DFT results

Formula & Functional & Remark & Cell volume (hexagonal axes, Z = 3) [Å³] \\
\hline
paraguanajuatite (Bi2Se3) & BLYP & it relaxed far from the starting structure & 726.5 \\